{"formula": "Pd15AgSn4", "sg": "P4/mmm", "xc": "r2SCAN", "plasma frequency [eV]": 2.53, "rms Fermi velocity [×10⁵ m/s]": 2.47, "resistivity times mean free path [×10⁻¹⁶ Ω m²]": 22.3, "lowest plasma frequency [eV]": 1.92, "highest plasma frequency [eV]": 2.79, "resistivity times mean free path along best axis [×10⁻¹⁶ Ω m²]": 19.0}